Simulation summary

Formula & Symmetry & Functional & Conventional cell volume [Å³] & Number of atoms in the cell & Volume per atom [Å³] \\
\hline
intermetallic ZnAgIn2Al6 & Amm2, #38 & LDA & 372.5 & 20 & 18.63 \\